CaMoN3 in C2/m; r2SCAN + spin-orbit coupling (remark: The undoped crystal's own electrons and holes change the coefficient by 10 μV/K or more up to 10¹⁹ per cm³ at 900 K, and the second set's often at heavier doping and lower temperature too. Those values hang on the gap, and on giving electrons and holes the same relaxation time. r2SCAN usually makes a gap too narrow. HSE06 gives these bands a gap of 1.73 eV); intrinsic thermopower at 600 K 104 μV K⁻¹; intrinsic thermopower at 900 K 71 μV K⁻¹
Ca2AuN in Cmcm; HSE06 + spin-orbit coupling; Seebeck tensor component Scc at 300 K without doping -40 μV K⁻¹
Ag2GeSiTe4 in Fmm2; r2SCAN + spin-orbit coupling (remark: The undoped crystal's own electrons and holes change the coefficient by 10 μV/K or more up to 10¹⁸ per cm³ at 300 K, up to 10¹⁹ at 600 K and up to 10²⁰ at 900 K, and the second set's often at heavier doping and lower temperature too. Those values, of which some even have their sign reversed, hang on the gap, and on giving electrons and holes the same relaxation time. r2SCAN usually makes a gap too narrow. HSE06 gives these bands a gap of 0.41 eV); intrinsic Seebeck coefficient along the a axis at 300 K 22 μV K⁻¹; intrinsic Seebeck coefficient along the a axis at 600 K 9 μV K⁻¹; intrinsic Seebeck coefficient along the a axis at 900 K -3 μV K⁻¹; thermopower S (undoped, b direction, 300 K) -214 μV K⁻¹; thermopower S (undoped, b direction, 600 K) -138 μV K⁻¹; thermopower S (undoped, b direction, 900 K) -146 μV K⁻¹
orthorhombic CuS in Cmcm; HSE06 + spin-orbit coupling; intrinsic thermopower at 300 K 5 μV K⁻¹; intrinsic thermopower at 600 K 10 μV K⁻¹; intrinsic thermopower at 900 K 16 μV K⁻¹
BaLaAgTeS2 in Cmcm; HSE06 + spin-orbit coupling; intrinsic Seebeck coefficient along the a axis at 900 K 164 μV K⁻¹; thermopower S (undoped, b direction, 900 K) -1137 μV K⁻¹
WS2 in P-6m2; r2SCAN + spin-orbit coupling (remark: The undoped crystal's own electrons and holes change the coefficient by 10 μV/K or more up to 10¹⁸ per cm³ at 900 K, and the second set's often at heavier doping and lower temperature too. Those values hang on the gap, and on giving electrons and holes the same relaxation time. r2SCAN usually makes a gap too narrow. HSE06 gives these bands a gap of 1.59 eV); intrinsic Seebeck coefficient along the a axis at 900 K -129 μV K⁻¹
Ba2SrCa3Te6 in C2/m; r2SCAN + spin-orbit coupling; Seebeck coefficient α (undoped, direction of maximum σ, T = 900 K) -283 μV K⁻¹; intrinsic S at T = 900 K along the principal axis with the second-largest σ -284 μV K⁻¹; S (undoped, third-best conducting axis, 900 K) -221 μV K⁻¹
Tl2HgSnSe4 in I-42m; HSE06 + spin-orbit coupling; intrinsic Seebeck coefficient along the a axis at 600 K 162 μV K⁻¹; intrinsic Seebeck coefficient along the a axis at 900 K 66 μV K⁻¹; Seebeck tensor component Scc at 600 K without doping -450 μV K⁻¹; Seebeck tensor component Scc at 900 K without doping -390 μV K⁻¹
Ag3BO3 in R-3c; r2SCAN + spin-orbit coupling (remark: The undoped crystal's own electrons and holes change the coefficient by 10 μV/K or more up to 10¹⁸ per cm³ at 900 K, and the second set's often at heavier doping and lower temperature too. Those values hang on the gap, and on giving electrons and holes the same relaxation time. r2SCAN usually makes a gap too narrow. HSE06 gives these bands a gap of 2.20 eV); intrinsic Seebeck coefficient along the a axis at 900 K -575 μV K⁻¹; Seebeck tensor component Scc at 900 K without doping -499 μV K⁻¹
YbMgSn in P-62m; r2SCAN + spin-orbit coupling (remark: The undoped crystal's own electrons and holes change the coefficient by 10 μV/K or more up to 10²¹ per cm³ at 300 K, up to 10²¹ at 600 K and up to 10²¹ at 900 K, and the second set's often at heavier doping and lower temperature too. Those values, of which some even have their sign reversed, hang on the overlap, and on giving electrons and holes the same relaxation time. r2SCAN can close a real gap; The holes are so heavy that they may hop rather than move in bands, which the calculation assumes); intrinsic thermopower at 300 K -106 μV K⁻¹; intrinsic thermopower at 600 K -114 μV K⁻¹; intrinsic thermopower at 900 K -91 μV K⁻¹
spinel Zr3N4; r2SCAN + spin-orbit coupling (remark: The undoped crystal's own electrons and holes change the coefficient by 10 μV/K or more up to 10¹⁸ per cm³ at 900 K, and the second set's often at heavier doping and lower temperature too. Those values hang on the gap, and on giving electrons and holes the same relaxation time. r2SCAN usually makes a gap too narrow. HSE06 gives these bands a gap of 1.59 eV); intrinsic thermopower at 600 K -279 μV K⁻¹; intrinsic thermopower at 900 K -206 μV K⁻¹
chalcopyrite MgSiAs2; HSE06 + spin-orbit coupling; intrinsic thermopower at 900 K -294 μV K⁻¹
TiAsTe in Immm; HSE06 + spin-orbit coupling; Seebeck tensor component Scc at 300 K without doping 18 μV K⁻¹; Seebeck tensor component Scc at 600 K without doping 25 μV K⁻¹; Seebeck tensor component Scc at 900 K without doping 24 μV K⁻¹
Ag3PTe4 in Pmn21; r2SCAN + spin-orbit coupling (remark: The undoped crystal's own electrons and holes change the coefficient by 10 μV/K or more up to 10¹⁸ per cm³ at 300 K, up to 10¹⁹ at 600 K and up to 10²⁰ at 900 K, and the second set's often at heavier doping and lower temperature too. Those values hang on the gap, and on giving electrons and holes the same relaxation time. r2SCAN usually makes a gap too narrow. HSE06 gives these bands a gap of 0.52 eV); intrinsic Seebeck coefficient along the a axis at 900 K 20 μV K⁻¹; thermopower S (undoped, b direction, 600 K) -28 μV K⁻¹; thermopower S (undoped, b direction, 900 K) 35 μV K⁻¹
RhSbO4 in I41md; r2SCAN + spin-orbit coupling (remark: The undoped crystal's own electrons and holes change the coefficient by 10 μV/K or more up to 10¹⁸ per cm³ at 600 K and up to 10²⁰ at 900 K, and the second set's often at heavier doping and lower temperature too. Those values, of which some even have their sign reversed, hang on the gap, and on giving electrons and holes the same relaxation time. r2SCAN usually makes a gap too narrow. HSE06 gives these bands a gap of 1.98 eV); intrinsic Seebeck coefficient along the a axis at 600 K -530 μV K⁻¹; intrinsic Seebeck coefficient along the a axis at 900 K -384 μV K⁻¹; Seebeck tensor component Scc at 600 K without doping -530 μV K⁻¹; Seebeck tensor component Scc at 900 K without doping -387 μV K⁻¹
B2 IrGa; r2SCAN + spin-orbit coupling (remark: The undoped crystal's own electrons and holes change the coefficient by 10 μV/K or more up to 10²¹ per cm³ at 300 K, up to 10²¹ at 600 K and up to 10²¹ at 900 K, and the second set's often at heavier doping and lower temperature too. Those values, of which some even have their sign reversed, hang on the overlap, and on giving electrons and holes the same relaxation time); intrinsic thermopower at 300 K 0 μV K⁻¹; intrinsic thermopower at 600 K -3 μV K⁻¹; intrinsic thermopower at 900 K -7 μV K⁻¹